Calculated properties

r²SCAN+rVV10 gives C$_7$H$_6$N$_2$S (space group P2$_1$/m) a magnitude of C$_Q$(S) of 36.5 MHz and a max. NQR freq. (S) of 18.6 MHz. r²SCAN gives Ni$_2$Zn$_2$Ga (space group C2/m) a magnitude of C$_Q$(Zn) of 4.40 MHz, a max. NQR freq. (Zn) of 1.25 MHz, a main component V$_{zz}$ of the EFG tensor at Ga of 8.22 ×10²¹ V/m², an asymmetry parameter of the electric field gradient at Ga of 0.07, a magnitude of C$_Q$(Ga) of 34.0 MHz and a max. NQR freq. (Ga) of 17.0 MHz. r²SCAN predicts that ZrPd$_4$Zn$_2$Ga (space group P4/mmm) has a magnitude of C$_Q$(Pd) of 104 MHz, a max. NQR freq. (Pd) of 31.0 MHz, a main component V$_{zz}$ of the EFG tensor at Ga of 1.82 ×10²¹ V/m², an asymmetry parameter of the electric field gradient at Ga of 0.00, a magnitude of C$_Q$(Ga) of 7.54 MHz and a max. NQR freq. (Ga) of 3.77 MHz. r²SCAN predicts that YSc$_2$Cu$_2$Ga$_2$ (space group R$\bar{3}$m) has a magnitude of C$_Q$(Ga) of 16.8 MHz and a max. NQR freq. (Ga) of 8.40 MHz. r²SCAN+rVV10 gives V4S9Br4 (space group P4/nmm) a magnitude of C$_Q$(Br) of 199 MHz and a max. NQR freq. (Br) of 101 MHz. r²SCAN gives CuCd$_2$GaS$_4$ (space group Cm) a magnitude of C$_Q$(Ga) of 19.6 MHz and a max. NQR freq. (Ga) of 10.1 MHz. r²SCAN+rVV10 predicts that LiHCl2 (space group Cm) has a magnitude of C$_Q$(H) of 0.131 MHz and a max. NQR freq. (H) of 0.099 MHz. r²SCAN+U predicts that MnIn2VCl6 (space group P-1) has a magnitude of C$_Q$(In) of 31.8 MHz, a max. NQR freq. (In) of 5.31 MHz, a main component V$_{zz}$ of the EFG tensor at V of 0.38 ×10²¹ V/m², an asymmetry parameter of the electric field gradient at V of 0.06, a magnitude of C$_Q$(V) of 0.475 MHz and a max. NQR freq. (V) of 0.102 MHz. r²SCAN predicts that ZrCuZn (space group Immm) has a magnitude of C$_Q$(Cu) of 24.4 MHz, a max. NQR freq. (Cu) of 12.2 MHz, a main component V$_{zz}$ of the EFG tensor at Zn of 5.91 ×10²¹ V/m², an asymmetry parameter of the electric field gradient at Zn of 0.15, a magnitude of C$_Q$(Zn) of 17.4 MHz and a max. NQR freq. (Zn) of 5.20 MHz. r²SCAN+rVV10 gives BaPdAs (space group I4$_1$md) a magnitude of C$_Q$(As) of 65.0 MHz and a max. NQR freq. (As) of 33.3 MHz. r²SCAN gives CuIrS2 (space group R-3m) a magnitude of C$_Q$(S) of 2.08 MHz and a max. NQR freq. (S) of 1.04 MHz. r²SCAN+rVV10 gives NaSrP (space group P$\bar{6}$2m) a magnitude of C$_Q$(Sr) of 45.8 MHz and a max. NQR freq. (Sr) of 7.64 MHz. r²SCAN predicts that ZrNb$_2$Mo (space group Immm) has a magnitude of C$_Q$(Nb) of 9.97 MHz, a max. NQR freq. (Nb) of 1.53 MHz, a main component V$_{zz}$ of the EFG tensor at Mo of 2.98 ×10²¹ V/m², an asymmetry parameter of the electric field gradient at Mo of 0.57, a magnitude of C$_Q$(Mo) of 1.59 MHz and a max. NQR freq. (Mo) of 0.451 MHz. r²SCAN gives YbMg$_2$RuH$_8$ (space group P$\bar{3}$m1) a magnitude of C$_Q$(Ru) of 10.3 MHz and a max. NQR freq. (Ru) of 3.09 MHz.